When Sc2GeSiO7 [No. 12] (C2/m order with 0% unlike pairs) is calculated with PBE0 (remark: doubtful: it includes the strain energy of another functional's geometry), the energy relative to the Cm ordering is 3.059 meV/atom.